Calculated properties

triclinic CH7F5N6O2S (space group P-1) was studied in r2SCAN+rVV10, where its compression modulus equals 18 GPa.
Within DFT-r2SCAN, NaBa4Bi3O12 (space group Im-3m) is found to have an energy above the convex hull of 0.0 meV per atom, an atomization energy per atom of 4.50 eV atom⁻¹, a density of 7.37 g cm⁻³ and a formation energy per atom including spin-orbit coupling of -1.924 eV atom⁻¹.
CdC2O4 (space group P21/c) was studied in r2SCAN + spin-orbit coupling, where its energy separation of the spin-split valence bands equals 0.00 meV, its valence-band spin-splitting coefficient α equals 0.00 eV Å, its conduction-electron spin splitting equals 0.00 meV and its linear spin-splitting coefficient of the conduction band equals 0.00 eV Å.
Within DFT-r2SCAN, La4C5 (space group Pbam) is found to have a mean Bader charge on lanthanum atoms of 1.55 e and a mean Bader charge on carbon atoms of -1.24 e.